Calculated properties

Hf₄TiZn (P4/mmm, #123) by r²SCAN -> principal component of the electric field gradient at the titanium site 0.25 ×10²¹ V/m², titanium electric field gradient (EFG) asymmetry parameter 0.00, absolute value of the nuclear quadrupole coupling constant of titanium 1.48 MHz, max. NQR freq. (Ti) 0.317 MHz, principal component of the electric field gradient at the zinc site -1.49 ×10²¹ V/m², zinc electric field gradient (EFG) asymmetry parameter 0.00
Sr₂Pd₄GaSn₃ (P-4m2, #115) by r²SCAN -> principal component of the electric field gradient at the strontium site 0.74 ×10²¹ V/m², strontium electric field gradient (EFG) asymmetry parameter 0.10, absolute value of the nuclear quadrupole coupling constant of strontium 5.44 MHz, max. NQR freq. (Sr) 0.906 MHz, principal component of the electric field gradient at the gallium site -1.54 ×10²¹ V/m², gallium electric field gradient (EFG) asymmetry parameter 0.00
Ca₂MnRh₄P₃ (P-4m2, #115) by r²SCAN -> principal component of the electric field gradient at the calcium site 1.00 ×10²¹ V/m², calcium electric field gradient (EFG) asymmetry parameter 0.58, absolute value of the nuclear quadrupole coupling constant of calcium 0.982 MHz, max. NQR freq. (Ca) 0.203 MHz, principal component of the electric field gradient at the manganese site 1.54 ×10²¹ V/m², manganese electric field gradient (EFG) asymmetry parameter 0.00
FrCuS (Cmcm, #63) by r²SCAN+rVV10 -> principal component of the electric field gradient at the francium site 11.0 ×10²¹ V/m², francium electric field gradient (EFG) asymmetry parameter 0.56, principal component of the electric field gradient at the copper site -9.91 ×10²¹ V/m², copper electric field gradient (EFG) asymmetry parameter 0.06, absolute value of the nuclear quadrupole coupling constant of copper 52.7 MHz, max. NQR freq. (Cu) 26.4 MHz
Sc₈Mo (I4/mmm, #139) by r²SCAN -> principal component of the electric field gradient at the molybdenum site -5.47 ×10²¹ V/m², molybdenum electric field gradient (EFG) asymmetry parameter 0.00, absolute value of the nuclear quadrupole coupling constant of molybdenum 2.91 MHz, max. NQR freq. (Mo) 0.872 MHz
NaOsCl6 (P42/m) by r²SCAN+rVV10 -> principal component of the electric field gradient at the sodium site 0.45 ×10²¹ V/m², sodium electric field gradient (EFG) asymmetry parameter 0.01, absolute value of the nuclear quadrupole coupling constant of sodium 1.14 MHz, max. NQR freq. (Na) 0.572 MHz
Sc2Rh3Ir3 (Pmmm) by r²SCAN -> principal component of the electric field gradient at the scandium site -0.59 ×10²¹ V/m², scandium electric field gradient (EFG) asymmetry parameter 0.93, absolute value of the nuclear quadrupole coupling constant of scandium 3.14 MHz, max. NQR freq. (Sc) 0.611 MHz
RbCaHgCl₅ (C2/c, #15) by r²SCAN+rVV10 -> principal component of the electric field gradient at the rubidium site 3.92 ×10²¹ V/m², rubidium electric field gradient (EFG) asymmetry parameter 0.30, absolute value of the nuclear quadrupole coupling constant of rubidium 12.7 MHz, max. NQR freq. (Rb) 6.43 MHz, principal component of the electric field gradient at the calcium site -2.56 ×10²¹ V/m², calcium electric field gradient (EFG) asymmetry parameter 0.12